{"compound": "HfZrO4", "space_group": "Pc", "system": "O self-interstitial neighboring the O self-interstitial (O_i–O_i), ordered mixed crystal", "method": "r2SCAN meta-GGA", "remark": "O_i–O_i(-4) may not be converged", "metastable transition level above valence band (-3/-4) [eV]": 1.01}